MoCo₃Si₄ in R3, no. 146
functional: r²SCAN
volume of the unit cell (hexagonal axes): 282.3 Å³
number of formula units Z: 3

Zn₃CS in Pmmm, no. 47
functional: LDA
volume of the unit cell: 71.76 Å³
number of atoms in the cell: 5
volume per atom: 14.35 Å³

NaSr₂Nb₂O₇ in I4/mmm, no. 139
functional: r²SCAN
volume of the unit cell (Z = 2): 327.8 Å³

Al₂Cu in I4₁/amd, no. 141
functional: EAM (force field)
remark: doubtful: it relaxed to a cell whose proportions differ from the given one's by over 8%
volume of the unit cell: 192.7 Å³
number of atoms in the cell: 12
volume per atom: 16.06 Å³

SrZnIn2Sn in I4mm
functional: PET-OMat-S (machine-learned potential)
volume of the unit cell: 276.1 Å³
number of atoms in the cell: 10

Rh₄Ir₅ in I4/mmm, no. 139
functional: r²SCAN
volume of the unit cell (Z = 2): 251.5 Å³

L12 ScGa3 in Pm-3m
functional: PBEsol
volume of the unit cell (Z = 1): 66.46 Å³
volume per atom: 16.62 Å³

CaHgAs in C2/m, no. 12
functional: PBEsol+D3
volume of the unit cell (Z = 4): 283.7 Å³